Compound  Symmetry  Method  Remark  Result  measured
tetragonal tristrontium diphosphide (Sr3P2)  I-42d  r2SCAN+rVV10  -  highest phonon frequency ω_max 286 cm⁻¹; highest LO phonon frequency at Γ 286 cm⁻¹; mean vibrational frequency 146 cm⁻¹; θD (from mean phonon frequency) 280 K; largest gap in the phonon spectrum 7 cm⁻¹; zero-point energy 27.2 meV atom⁻¹  -
SrScO(BO3)  Pnma  r2SCAN  -  highest phonon frequency ω_max 1376 cm⁻¹; mean vibrational frequency 450 cm⁻¹; θD (from mean phonon frequency) 863 K; largest gap in the phonon spectrum 239 cm⁻¹; zero-point energy 83.7 meV atom⁻¹; heat capacity per unit mass at constant volume and 298 K 0.587 J g⁻¹ K⁻¹  -
cubic lithium aluminum nitride (Li3AlN2)  Ia-3  r2SCAN  -  highest phonon frequency ω_max 860 cm⁻¹; highest LO phonon frequency at Γ 860 cm⁻¹; mean vibrational frequency 477 cm⁻¹; θD (from mean phonon frequency) 915 K; largest gap in the phonon spectrum 0 cm⁻¹; zero-point energy 88.7 meV atom⁻¹  -
CaCu5-type Ni5Y  -  r2SCAN  -  highest phonon frequency ω_max 346 cm⁻¹; mean vibrational frequency 187 cm⁻¹; θD (from mean phonon frequency) 358 K; largest gap in the phonon spectrum 0 cm⁻¹; zero-point energy 34.7 meV atom⁻¹; heat capacity per unit mass at constant volume and 298 K 0.363 J g⁻¹ K⁻¹  Debye temperature 449.8 K (Haucke compound, polycrystal, calorimetric, low-temperature calorimetry)
orthorhombic barium magnesium arsenide (BaMgAs2)  Fmm2  r2SCAN+rVV10  has imaginary modes; may be too low, without LO-TO splitting  highest phonon frequency ω_max 372 cm⁻¹  -
Ba(O2)3  Pbca  r2SCAN  has imaginary modes; may be too low, without LO-TO splitting  highest phonon frequency ω_max 1394 cm⁻¹  -
trigonal silver copper fluoride (AgCuF6)  P312  r2SCAN  -  highest phonon frequency ω_max 551 cm⁻¹; highest LO phonon frequency at Γ 551 cm⁻¹; mean vibrational frequency 284 cm⁻¹; θD (from mean phonon frequency) 545 K; zero-point energy 52.9 meV atom⁻¹  -
tavorite lithium cobalt fluorosulfate  -  r2SCAN+U  -  highest phonon frequency ω_max 1237 cm⁻¹; highest LO phonon frequency at Γ 1237 cm⁻¹; mean vibrational frequency 453 cm⁻¹; θD (from mean phonon frequency) 870 K; largest gap in the phonon spectrum 333 cm⁻¹; zero-point energy 84.3 meV atom⁻¹  -
La3PdGa5O14  P321  r2SCAN  has imaginary modes  highest phonon frequency ω_max 764 cm⁻¹  -
tetragonal calcium iron silicide (CaFe2Si2)  I4/mmm  r2SCAN  -  highest phonon frequency ω_max 392 cm⁻¹; mean vibrational frequency 241 cm⁻¹; θD (from mean phonon frequency) 462 K; largest gap in the phonon spectrum 40 cm⁻¹; zero-point energy 44.8 meV atom⁻¹; heat capacity per unit mass at constant volume and 298 K 0.531 J g⁻¹ K⁻¹  -
triclinic copper(II) tantalate (CuTa2O6)  P-1  r2SCAN  -  highest phonon frequency ω_max 904 cm⁻¹; highest LO phonon frequency at Γ 904 cm⁻¹; mean vibrational frequency 377 cm⁻¹; θD (from mean phonon frequency) 722 K; largest gap in the phonon spectrum 17 cm⁻¹; zero-point energy 70.0 meV atom⁻¹  -
orthorhombic strontium calcium selenide (SrCa3Se4)  Cmmm  r2SCAN+rVV10  -  highest phonon frequency ω_max 262 cm⁻¹; highest LO phonon frequency at Γ 262 cm⁻¹; mean vibrational frequency 145 cm⁻¹; θD (from mean phonon frequency) 278 K; largest gap in the phonon spectrum 0 cm⁻¹; zero-point energy 27.0 meV atom⁻¹  -